First-principles data

r²SCAN+rVV10 predicts that SmErS₂Br₂ (Pmm2) has a density of states effective mass of holes of 1.6 m_e, a VB effective density of states at room temperature of 4.8e+19 cm⁻³ and an energy offset between the first and second valence bands of 0.07 eV.